Simulation summary

r2SCAN with the gap of HSE06, with independent particles predicts that WSb2O6 (space group #2) has a thin-film extinction coefficient (k) at λ = 532 nm of 0.00 and a film RI at 532 nm of 2.45.